Simulation summary

Calculations on monoclinic InMoO4 [C2/c] (T/K = 300) with r²SCAN+U yield a lattice thermal conductivity along the a axis within a single 100 nm grain of 4.7 W/m·K, a κL along b in a single 100 nm grain of 2.4 W/m·K and a c-axis κph within one 100 nm crystallite of 4.8 W/m·K.

With r2SCAN meta-GGA, we obtain for hexagonal Ca2IN [P63/mmc] (T/K = 600) a lattice thermal conductivity along the a axis within a single 100 nm grain of 2.0 W/m·K, a κL along b in a single 100 nm grain of 2.0 W/m·K and a c-axis κph within one 100 nm crystallite of 0.96 W/m·K.

With r2SCAN meta-GGA, we obtain for rhombohedral LaMoN3 [R3c] (T/K = 300) a lattice thermal conductivity along the a axis within a single 100 nm grain of 4.2 W/m·K, a κL along b in a single 100 nm grain of 4.2 W/m·K and a c-axis κph within one 100 nm crystallite of 3.6 W/m·K.

With r2SCAN meta-GGA, we obtain for rhombohedral Ho3O6Sc [R-3] (T/K = 300) a lattice thermal conductivity along the a axis within a single 100 nm grain of 5.9 W/m·K, a κL along b in a single 100 nm grain of 5.9 W/m·K and a c-axis κph within one 100 nm crystallite of 5.1 W/m·K.

Calculations on orthorhombic CdCsGdSe3 [Cmcm] (T/K = 300) with r²SCAN+rVV10 yield a lattice thermal conductivity along the a axis within a single 100 nm grain of 1.6 W/m·K, a κL along b in a single 100 nm grain of 0.48 W/m·K and a c-axis κph within one 100 nm crystallite of 1.1 W/m·K.

With r2SCAN meta-GGA, we obtain for tetragonal AgCu2S4Sb [I-42m] (T/K = 300) a lattice thermal conductivity along the a axis within a single 100 nm grain of 1.2 W/m·K, a κL along b in a single 100 nm grain of 1.2 W/m·K and a c-axis κph within one 100 nm crystallite of 0.87 W/m·K.

With r²SCAN+rVV10, we obtain for Cs2Te5 [Cmcm] (at 300 K) a lattice thermal conductivity along the a axis within a single 100 nm grain of 0.51 W/m·K, a κL along b in a single 100 nm grain of 0.39 W/m·K and a c-axis κph within one 100 nm crystallite of 0.77 W/m·K.

With r²SCAN+rVV10, we obtain for CdPtCl6 [P-31c] (at 300 K) a lattice thermal conductivity along the a axis within a single 100 nm grain of 1.3 W/m·K, a κL along b in a single 100 nm grain of 1.3 W/m·K and a c-axis κph within one 100 nm crystallite of 0.49 W/m·K.

Calculations on hexagonal CuO2Rh [P63/mmc] (T/K = 300) with r2SCAN meta-GGA yield a lattice thermal conductivity along the a axis within a single 100 nm grain of 34 W/m·K, a κL along b in a single 100 nm grain of 34 W/m·K and a c-axis κph within one 100 nm crystallite of 36 W/m·K.

Calculations on rhombohedral AlInO3 [R-3] (T/K = 600) with r2SCAN meta-GGA yield a lattice thermal conductivity along the a axis within a single 100 nm grain of 4.3 W/m·K, a κL along b in a single 100 nm grain of 4.3 W/m·K and a c-axis κph within one 100 nm crystallite of 4.1 W/m·K.

With r2SCAN meta-GGA, we obtain for hexagonal F2OSeSm2 [P63/m] (T/K = 600) a lattice thermal conductivity along the a axis within a single 100 nm grain of 0.99 W/m·K, a κL along b in a single 100 nm grain of 0.99 W/m·K and a c-axis κph within one 100 nm crystallite of 2.8 W/m·K.

With r2SCAN meta-GGA, we obtain for NaPO3NH3 [P63] (at 300 K) a lattice thermal conductivity along the a axis within a single 100 nm grain of 2.5 W/m·K, a κL along b in a single 100 nm grain of 2.5 W/m·K and a c-axis κph within one 100 nm crystallite of 2.4 W/m·K.

Calculations on tetragonal AlBS4Zn [I-4] (T/K = 600) with r2SCAN meta-GGA yield a lattice thermal conductivity along the a axis within a single 100 nm grain of 3.1 W/m·K, a κL along b in a single 100 nm grain of 3.1 W/m·K and a c-axis κph within one 100 nm crystallite of 3.8 W/m·K.

With r²SCAN+U, we obtain for tetragonal NiO6RhTe [P42nm] (T/K = 600) a lattice thermal conductivity along the a axis within a single 100 nm grain of 7.9 W/m·K, a κL along b in a single 100 nm grain of 7.9 W/m·K and a c-axis κph within one 100 nm crystallite of 9.9 W/m·K.

With r2SCAN meta-GGA, we obtain for rhombohedral Ca2O6SrW [R3] (T/K = 300) a lattice thermal conductivity along the a axis within a single 100 nm grain of 2.6 W/m·K, a κL along b in a single 100 nm grain of 2.6 W/m·K and a c-axis κph within one 100 nm crystallite of 2.3 W/m·K.

Calculations on rhombohedral In2Te6Zn3 [R3] (T/K = 300) with r²SCAN+rVV10 yield a lattice thermal conductivity along the a axis within a single 100 nm grain of 1.8 W/m·K, a κL along b in a single 100 nm grain of 1.8 W/m·K and a c-axis κph within one 100 nm crystallite of 1.5 W/m·K.